Simulation summary

DFT (r2SCAN) run on Ta₄Mn₃Ru in No. 47 finished: Vzz(Ru) = 3.32 ×10²¹ V/m², η of the EFG at Ru = 0.34, abs(CQ) for Ru = 36.9 MHz, Ru NQR frequency ν_NQR (highest line) = 10.8 MHz
PBEsol+SOC run on Ir₂B₃ in No. 194 finished: temperature coefficient of resistance (TCR) at 300 K = 0.36 % per K, electrical resistivity at 77 K = 11 μΩ·cm, lowest 8 nm nanowire resistivity among the three axes at 300 K = 46 μΩ·cm, current-weighted electron mean free path at 300 K = 3.1 nm, Drude relaxation time at 300 K = 5.5 fs, electronic thermal conductivity from the Wiedemann–Franz law at 300 K = 13 W m-1 K-1
r2SCAN+rVV10 run on Sn (110) (I4₁/amd)/MoSi₂ (001) (I4/mmm), coincidence cell 3 finished: W_sep = 1.79 J/m2, shortest nearest-neighbour distance across the interface = 2.58 Å, contact potential difference Φ(Sn) − Φ(MoSi₂) = -0.0287 eV
r2SCAN+rVV10 run on Al₀.₇₅Si₀.₁₈Y₀.₀₇O₁.₅₉ glass (remark: a learned potential made the glass) finished: mass density (ρ) = 3.179 g/cm3, Young's modulus = 130.275 GPa, avg. CN of cations = 4.560, mean bond length ⟨d⟩ = 1.830 Å, formation energy per atom = -3.210 eV atom⁻¹
r2SCANh run on Zn₇Pt(O₂)₈ in No. 148 finished: calculated bandgap = 2.62 eV
DFT (r2SCAN) run on V₆MoGe in No. 65 finished: ε1 at 633 nm = 3.6, imaginary relative permittivity (2nk) at 633 nm = 26
r2SCAN shifted to the HSE06 gap run on LiHo₃Ge₂O₈F₂ in No. 15 finished: refractive index n (λ → ∞) = 1.78, ion-clamped dielectric constant = 3.17, RI at 589 nm = 1.80, long-wavelength Δn = 0.033, birefringence at 589 nm = 0.035, Abbe coefficient = 58
DFT (r2SCAN) run on Sc₄NiCu₂Ga in No. 166 finished: mean imaginary dielectric constant ε₂ due to interband transitions at wavelengths of 800 to 2500 nm = 21